Crystal & Symmetry & Case & Functional & Result \\
\hline
CsRbAu & Cmcm & - & r²SCAN & least plasma energy over polarisations 1.75 eV; share of sunlight that a flat surface absorbs 69 %; transmittance of daylight through a film 200 nm thick 2 %; ratio of the second-greatest to the greatest of the three principal plasma energies 0.79 \\
orthorhombic VCoB & #62 & wavelength: 450, thickness: 10 & GGA-PBEsol & least plasma energy over polarisations 2.86 eV; reflectance at 450 nm 61 %; plasmonic quality −ε1/ε2 at 450 nm 0.24; lightness L* 82; redness a* 2; yellowness b* 0.00 \\
tetragonal ScHfN2 & #123 & - & r²SCAN & least plasma energy over polarisations 6.71 eV; share of sunlight that a flat surface absorbs 24 %; plasmonic quality −ε1/ε2 at 633 nm 6.35; reflectance at 633 nm 90 %; contrast of the reflectance between polarisations at 633 nm 6 points; ratio of the second-greatest to the greatest of the three principal plasma energies 1 \\
tetragonal NdAgSb2 & #129 & wavelength: 633, thickness: 10 & r²SCAN+rVV10 & least plasma energy over polarisations 1.67 eV; ratio of the second-greatest to the greatest of the three principal plasma energies 1; reflectance at 633 nm 46 %; plasmonic quality −ε1/ε2 at 633 nm 0.00; lightness L* 73; redness a* 1 \\